r²SCAN run on hafnium titanium aluminum boride (Hf2TiAlB4) [P6_3/mmc] finished: unit-cell volume = 189.0 Å³, number of formula units Z = 2, volume per atom = 11.81 Å³
r²SCAN run on tungsten cobalt boride (WCo10B3) [Fm-3m] finished: unit cell volume (Z = 8) = 1112 Å³
r2SCAN+rVV10 run on Sc3HgO [Pm-3m] finished: volume of the unit cell (Z = 1) = 84.15 Å³
r²SCAN run on niobium rhodium germanide (NbRhGe) [Pnma] finished: volume of the unit cell = 184.6 Å³, number of formula units Z = 4, volume per atom = 15.38 Å³